Compound & Space group & System & Functional & Frequency below which heat is carried (50%) [cm-1] & Frequency below which heat is carried (90%) [cm-1] \\
\hline
AlSe₃Si & P-31m & at 300 kelvin & r²SCAN+rVV10 & 57 & 105 \\
NaPPdS₄ & I4/mcm & at 300 kelvin & DFT (r2SCAN) & 55 & 254 \\
Fe₂P₂O₇ (iron(II) diphosphate) & P2₁/c & at 300 kelvin & r²SCAN+U & 82 & 270 \\
CoLiN₂Sr₂ & P4₂/mnm & at 300 kelvin & DFT (r2SCAN) & 70 & 138 \\
CdO (cadmium monoxide) & Fm-3m & at 300 kelvin & DFT (r2SCAN) & 51 & 153 \\
KNdTe₂ & R-3m & at 300 kelvin & r²SCAN+rVV10 & 50 & 104 \\
Ba₃PtSe₂ & Immm & at 300 kelvin & r²SCAN+rVV10 & 41 & 93 \\
P₂Rb₂Ti & Ibam & at 300 kelvin & r²SCAN+rVV10 & 56 & 352 \\
Ba₂CaS₄Sr & P2/m & at 300 kelvin & r²SCAN+rVV10 & 41 & 106 \\
LaNOSr & R3m & at 300 kelvin & DFT (r2SCAN) & 74 & 164 \\
GaInMgTe₄ & I-4 & at 600 kelvin & r²SCAN+rVV10 & 28 & 61 \\
BaMgP₂Sr & Cmc2₁ & at 300 kelvin & r²SCAN+rVV10 & 44 & 135 \\